compound & symmetry & method & magnetic moment [μB/atom] \\
\hline
Y2Cu2MgS5 & Cmcm & r2SCAN+rVV10 & 0.00 \\